Simulation summary

Q: What does r2SCAN+rVV10 give for Rb2Te5 [Cmcm]?
A: The computed band gap is 0.32 eV.

Q: What does r2SCAN+U give for Cs3CoO4 [Fmm2]?
A: The highest vibration at Γ, without the longitudinal shift is 756 cm⁻¹, the frequency of the strongest infrared line is 713 cm⁻¹, the share of the strongest infrared line in the strength of all is 26 %, the strength of the strongest infrared line is 783 km/mol per formula unit and the strength per volume of all the infrared lines is 16.33 km/mol per Å³.

Q: What does r2SCAN give for PdIrSe2 [P42/m]?
A: The net moment is 0.00 μB/atom.

Task: estimate the optB86b-vdW result for HfZrAsI2 [P3m1].
Answer: volume 27.4 Å³/atom